MgCd3Te4 (P-43m), Cd on Te's site; DD-RSH-CAM (remark: further charges may be stable); E(+2/0) - E_VBM 1.41 eV; E_CBM - E(+2/0) 1.05 eV; E(0/-1) - E_VBM 2.29 eV; E_CBM - E(0/-1) 0.18 eV
Mg4Nb2O9 (P-3c1), interstitial O; r2SCAN with HSE06 band edges; E(0/-2) - E_VBM 2.94 eV; E_CBM - E(0/-2) 2.33 eV
Ga₂CaSe₄ (Fddd), N substitutional on Se (N_{Se}), Wyckoff site 32h, x = 0.0, y = 0.09, z = 0.25; HSE06 (remark: further charges may be stable); E(0/-1) - E_VBM 0.68 eV; E_CBM - E(0/-1) 2.35 eV
Zn₂SiO₄ (I4̄2d), Al substitutional on Si (Al_{Si}); r2SCAN with HSE06 band edges (remark: further charges may be stable); E(0/-1) - E_VBM 1.64 eV; E_CBM - E(0/-1) 3.09 eV
SrGa2O4 (P21/c), Si on Ga's site, site 4e at 0.26 0.61 0.93; HSE06 (remark: further charges may be stable); E(+1/0) - E_VBM 4.53 eV; E_CBM - E(+1/0) 0.04 eV
CaF₂ (Fm3̄m), complex formed by a H interstitial defect and a H interstitial defect (Hᵢ–Hᵢ); HSE06; E(+2/0) - E_VBM 3.95 eV; E_CBM - E(+2/0) 5.51 eV; E(0/-2) - E_VBM 7.98 eV; E_CBM - E(0/-2) 1.47 eV
TiCu₂Te₃ (C2/m), Nb substitutional on Ti (Nb_{Ti}); r2SCAN with HSE06 band edges (remark: further charges may be stable); E(+1/0) - E_VBM 0.26 eV; E_CBM - E(+1/0) 0.13 eV
ordered Ba₀.₈Sr₀.₂O (I4/m), Li substitutional on Sr (Li_{Sr}); r2SCAN with HSE06 band edges; E(+1/-1) - E_VBM 0.59 eV; E_CBM - E(+1/-1) 2.90 eV
AlLiK₂H₆ (R3̄m), vacant Li site (Va_{Li}); HSE06 (remark: further charges may be stable); E(+1/-1) - E_VBM 1.70 eV; E_CBM - E(+1/-1) 1.99 eV
scheelite-type MoBaO₄ (I4₁/a), interstitial O (Oᵢ); r2SCAN with HSE06 band edges; E(0/-1) - E_VBM 3.21 eV; E_CBM - E(0/-1) 2.37 eV; E(-1/-2) - E_VBM 3.32 eV; E_CBM - E(-1/-2) 2.26 eV
chalcopyrite CdGeP2 (I-42d), Cd vacancy; r2SCAN with HSE06 band edges; E(+2/+1) - E_VBM 0.29 eV; E_CBM - E(+2/+1) 1.38 eV
Ba₆Te₃SeS₂ (C2/m), N substitutional on Te (N_{Te}), Wyckoff site 4g, x = 0, y = 0.34, z = 0; HSE06; E(+1/0) - E_VBM 0.75 eV; E_CBM - E(+1/0) 1.60 eV; E(0/-1) - E_VBM 1.39 eV; E_CBM - E(0/-1) 0.96 eV
wurtzite-stannite ZnCu₂SiSe₄, vacant Cu site (Va_{Cu}); DD-RSH-CAM; E(0/-1) - E_VBM 0.07 eV; E_CBM - E(0/-1) 2.32 eV
BiSb₇Te₁₂ (C2/m), interstitial Sb (Sbᵢ); r2SCAN+rVV10 with HSE06 band edges (remark: further charges may be stable); E(+3/+1) - E_VBM 0.35 eV; E_CBM - E(+3/+1) 0.13 eV
Al4SbAs3 (P-43m), As vacancy; r2SCAN+rVV10 with HSE06 band edges; E(+1/-1) - E_VBM 0.64 eV; E_CBM - E(+1/-1) 0.72 eV
bixbyite In2O3 (Ia-3), C on O's site next to Ga on In's site; PBE0 (remark: C_O–Ga_In(+6) may not be converged); E(+6/+4) - E_VBM 1.95 eV